Calculated properties

1. AgO [P42/mmc]: PBEsol unit cell volume (4 atoms) 57.02 Å³
2. SrSn2Te3 [P-3m1]: MS0 unit cell volume 204.4 Å³, number of atoms in the cell 6
3. NaInS$_2$ [R$\bar{3}$m]: LDA unit cell volume (hexagonal axes, Z = 3) 238.8 Å³
4. half-Heusler MgCuBi [F-43m]: PBEsol+SOC unit cell volume (Z = 4) 255.6 Å³
5. ZnAsO$_2$Cl [P2$_1$]: HSE06+D3 unit cell volume (Z = 2) 169.9 Å³
6. CaPt3ZnAl [P2/m]: HSE06 unit cell volume 106.2 Å³, number of atoms in the cell 6
7. PaIr3B2 [P6/mmm]: r2SCAN unit cell volume 81.36 Å³, number of atoms in the cell 6
8. SrAl2O4 [R-3]: r2SCAN unit cell volume (hexagonal axes) 605.2 Å³, number of atoms in the cell 42
9. EuNbO3 [Pm-3m]: r2SCAN unit cell volume 65.55 Å³, number of atoms in the cell 5, volume per atom 13.11 Å³
10. Hf$_2$N$_2$S [P$\bar{3}$m1]: r2SCAN+rVV10 unit cell volume (Z = 1) 70.60 Å³
11. ordered Hf$_{2.5}$Zr$_{0.5}$GaN [Amm2]: PET-MAD-S 1.6 (machine-learned potential) unit cell volume (20 atoms) 328.2 Å³, volume per atom 16.41 Å³
12. VHfNbS$_6$ [R3]: rev-vdW-DF2 unit cell volume (hexagonal axes, 27 atoms) 523.4 Å³, volume per atom 19.39 Å³
13. LuNbO$_4$ [P2/c]: PBEsol unit cell volume 140.0 Å³, number of atoms in the cell 12
14. Cu$_2$NiSiSe$_4$ [Pmn2$_1$]: PBEsol unit cell volume (Z = 2) 316.0 Å³, volume per atom 19.75 Å³
15. Ag2SiS3 [Cmc21]: PBEsol unit cell volume 492.7 Å³, number of formula units Z 4
16. ordered BaZr$_{0.5}$Ti$_{0.5}$O$_3$ [Pmm2]: SevenNet-l3i5 (machine-learned potential) unit cell volume 144.8 Å³, number of atoms in the cell 10